First-principles data

N1 Se3 Zn1 (space group C2/m, No. 12) was studied in PBE+D3(BJ), where its cell volume (20 atoms) equals 389.6 Å³.

wurtzite-stannite Ag2ZnGeS4 was studied in hybrid DFT (HSE06), where its cell volume equals 349.0 Å³ and its number of formula units Z equals 2.

K1 Sb1 Se2 (space group P-1, No. 2) was studied in DFT (r2SCAN), where its cell volume equals 504.6 Å³, its number of atoms in the cell equals 16 and its volume per atom equals 31.54 Å³.

Within DFT (r2SCAN), Au1 Ti2 (space group I4/mmm, No. 139) is found to have a cell volume (6 atoms) of 102.0 Å³.

Al2S3 (space group R-3c) was studied in r2SCAN+rVV10, where its cell volume (hexagonal axes) equals 512.4 Å³ and its number of atoms in the cell equals 30.

Within PET-OMat-S (machine-learned potential), Au4In3Sb (space group I4/mmm) is found to have a cell volume (16 atoms) of 380.4 Å³.

As1 In3 P3 Sb1 (space group Amm2, No. 38) was studied in DFT (r2SCAN), where its cell volume (Z = 2) equals 414.8 Å³ and its volume per atom equals 25.92 Å³.

chalcopyrite AgGaTe2 was studied in HSEsol, where its cell volume (16 atoms) equals 475.5 Å³.

CaZnO2 (space group P3121) was studied in DFT (PBEsol), where its cell volume (12 atoms) equals 163.3 Å³ and its volume per atom equals 13.60 Å³.

B1 Cl1 Se1 (space group Amm2, No. 38) was studied in SevenNet-l3i5+D3(BJ) (machine-learned potential), where its cell volume (Z = 2) equals 152.9 Å³.

Au1 Be1 O4 V1 (space group I-4, No. 82) was studied in r2SCAN+D3(BJ), where its cell volume (Z = 2) equals 178.7 Å³ and its volume per atom equals 12.76 Å³.

Mn3 S2 Se2 (space group P-1, No. 2) was studied in DFT (r2SCAN), where its cell volume (7 atoms) equals 137.9 Å³.

La4 Zn3 (space group R-3, No. 148) was studied in DFT (PBEsol), where its cell volume (hexagonal axes, Z = 6) equals 1087 Å³.

Within DFT (LDA), ordered HgTe0.5Se0.5 (space group P-4m2, No. 115) is found to have a cell volume (4 atoms) of 123.9 Å³ and a volume per atom of 30.97 Å³.

Within PET-OMat-S (machine-learned potential), Fe2 Ni1 Ru5 (space group I4/mmm, No. 139) is found to have a cell volume (Z = 2) of 202.5 Å³.

Ni4 Pt8 Y1 (space group I4/mmm, No. 139) was studied in DFT (r2SCAN), where its cell volume equals 387.7 Å³, its number of atoms in the cell equals 26 and its volume per atom equals 14.91 Å³.

Within PET-OMat-S (machine-learned potential), olivine LiMnPO4 (remark: not the ground state) is found to have a cell volume of 312.3 Å³, a number of formula units Z of 4 and a volume per atom of 11.15 Å³.

Within PET-OMat-S (machine-learned potential), CaO2 (space group Cmcm) is found to have a cell volume (12 atoms) of 174.6 Å³ and a volume per atom of 14.55 Å³.

scheelite-type NaO4I (space group I41/a) was studied in MACE-MPA-0 (machine-learned potential), where its cell volume (24 atoms) equals 383.5 Å³.

Within DFT (LDA), Na2 Nb4 O11 (space group Cmm2, No. 35) is found to have a cell volume (34 atoms) of 429.4 Å³.

Within PET-OMat-S (machine-learned potential), ordered NiGe0.25Si0.75 (space group R3, No. 146) is found to have a cell volume (hexagonal axes) of 284.9 Å³ and a number of atoms in the cell of 24.

Ga3 Rh8 Y3 (space group Pm-3m, No. 221) was studied in DFT (r2SCAN), where its cell volume equals 246.8 Å³ and its number of formula units Z equals 1.

Within RPBE, Cs4 Ge1 P4 Se12 (space group Pca21, No. 29) (remark: it relaxed far from the starting structure) is found to have a cell volume of 3557 Å³ and a number of formula units Z of 4.

As8 Ga5 In3 (space group P3m1, No. 156) was studied in DFT (r2SCAN), where its cell volume equals 398.0 Å³ and its number of formula units Z equals 1.

Within MACE-MPA-0 (machine-learned potential), Ir2 La1 Sb1 Sn1 (space group P4/nmm, No. 129) is found to have a cell volume of 221.1 Å³ and a number of formula units Z of 2.

Au1 In1 Se1 Te1 (space group P1, No. 1) was studied in DFT (PBEsol), where its cell volume (8 atoms) equals 221.1 Å³ and its volume per atom equals 27.64 Å³.

Co1 O6 V2 (space group C2/c, No. 15) was studied in r2SCAN+U, where its cell volume equals 479.5 Å³ and its number of formula units Z equals 4.

B12 Be1 H12 (space group P62, No. 171) was studied in DFT (r2SCAN), where its cell volume equals 646.5 Å³, its number of atoms in the cell equals 75 and its volume per atom equals 8.620 Å³.

Ca1 In2 O6 Sn1 (space group R-3, No. 148) was studied in DFT (PBEsol), where its cell volume (hexagonal axes, 30 atoms) equals 431.0 Å³.

Ca1 Cu2 Se4 Sn1 (space group I-4, No. 82) was studied in PBE+D3, where its cell volume (Z = 2) equals 416.6 Å³ and its volume per atom equals 26.04 Å³.

Within DFT (PBE), Gd1 Ni1 (space group Cmcm, No. 63) is found to have a cell volume (Z = 4) of 164.8 Å³.

Within PET-MAD-S 1.6 (machine-learned potential), ordered AlAs0.5Sb0.5 (space group Pmm2, No. 25) is found to have a cell volume (12 atoms) of 313.0 Å³ and a volume per atom of 26.08 Å³.